SrIrSn2Ge (I4mm)
functional: r²SCAN
width of the hyperbolic region: 0.00 eV
average interband ε₂ between 800 and 2500 nm: 33